Simulation summary

Task: estimate the r²SCAN result for MnAu3In in P2_1/m.
Answer: cell volume (Z = 2) 178.8 Å³

Q: What does r²SCAN give for Na2HOBr in P2_1/m?
A: The cell volume is 165.9 Å³ and the number of formula units Z is 2.